Simulation summary

We ran r²SCAN on beta-MgSO<sub>4</sub> and found that its volume of the conventional unit cell (24 atoms) is 271.0 Å³. We ran PET-MAD-S 1.6 (machine-learned potential) on In<sub>4</sub>Se<sub>3</sub>S [P2<sub>1</sub>] (remark: doubtful: it relaxed to a cell whose proportions differ from the given one's by over 8%) and found that its volume of the conventional unit cell is 429.1 Å³ and its number of formula units Z is 2. We ran PBEsol on MgZn<sub>3</sub>Se<sub>2</sub>Te<sub>2</sub> [Pmm2] and found that its volume of the conventional unit cell is 208.6 Å³ and its number of formula units Z is 1. When FeIrZn<sub>4</sub> [C2/m] is calculated with PET-OMat-S (machine-learned potential), the volume of the conventional unit cell (12 atoms) is 165.6 Å³ and the volume per atom is 13.80 Å³. When KTl2VSe4 [I-42m] is calculated with r2SCAN+rVV10, the volume of the conventional unit cell (16 atoms) is 465.8 Å³ and the volume per atom is 29.11 Å³. When layered perovskite Li<sub>2</sub>SrTa<sub>2</sub>O<sub>7</sub> [I4/mmm] is calculated with SevenNet-l3i5 (machine-learned potential), the volume of the conventional unit cell is 294.4 Å³ and the number of formula units Z is 2. We ran r2SCAN+D3(BJ)-ATM on CGa<sub>4</sub>Cl<sub>6</sub>O [R3m] and found that its volume of the conventional unit cell (hexagonal axes) is 913.7 Å³ and its number of formula units Z is 3. When LaAlF6 [Fm-3m] is calculated with r2SCAN0, the volume of the conventional unit cell is 560.3 Å³, the number of formula units Z is 4 and the volume per atom is 17.51 Å³.